First-principles data

Y3C2 [C2/m, monoclinic] by optPBE-vdW -> calculated electronic band gap 0.00 eV
Sn2ZrSe6 [R-3, rhombohedral], biaxially strained by -3.6% in the (0001) plane by HSE06+D3(BJ) -> calculated electronic band gap 0.81 eV
TlHF3 [C2/c, monoclinic] by HSE06 -> calculated electronic band gap 2.67 eV
Cs2TaOBrF4 [I4mm, tetragonal] by HSE06 -> calculated electronic band gap 5.40 eV
BaAu2Sn2 [I4/mmm, tetragonal] by WC -> calculated electronic band gap 0.00 eV
RuN4 [P-1, triclinic] by HSE06 -> calculated electronic band gap 0.00 eV
ZrNi5As [P4/mmm, tetragonal] by PBEsol -> calculated electronic band gap 0.00 eV
tolovkite (IrSbS) [P213, cubic] by HSE06 -> calculated electronic band gap 2.21 eV
Pd8Au2Te [Immm, orthorhombic] by r2SCAN -> calculated electronic band gap 0.00 eV
C2H11N2O4P [P21/c, monoclinic] by HSE06 -> calculated electronic band gap 6.84 eV
Ag3CuSb3Se8 [R-3m, rhombohedral] by HSE06 -> calculated electronic band gap 0.00 eV
ZrRh4Ga3 [R-3m, rhombohedral] by r2SCAN -> calculated electronic band gap 0.00 eV
SrRh3P3 [C2/m, monoclinic] by r2SCAN -> calculated electronic band gap 0.00 eV
rock-salt HgS [Fm-3m, cubic] by vdW-DF3-opt1 -> calculated electronic band gap 0.00 eV [lab value: HgS (P3121): band gap = 2.0 eV (red form)]
MgAl2SiN4 [I-42m] by HSE06 -> calculated electronic band gap 4.48 eV
NaCl-type InP by AM05 -> calculated electronic band gap 0.00 eV [lab value: InP (phase not stated): band gap = 1.35 eV (direct, unstrained)]